Reported measurements

Researchers measured UAl2 (normal state, extrapolated to 0 K) and found that its Sommerfeld coefficient is 141.9 mJ/(mol K²). When Nb0.9575Ta0.0425 is measured, the Sommerfeld coefficient is 8.01 mJ/(mol K²). When Sb (rhombohedral) is measured, the Sommerfeld coefficient is 0.1 mJ/(mol K²). When In is measured, the Sommerfeld coefficient is 1.76 mJ/(mol K²).